DFT results

DFT-HSE06 predicts that cesium platinide [Fm-3m, #225] has a formation energy of -0.1 eV/atom.

DFT-r2SCAN predicts that ScMg2 [I4/mmm, #139] has a L* (CIELAB colour) of 77, a color coordinate a* of 5, a CIELAB b* of -3 and a C* value in CIELAB color space of 6.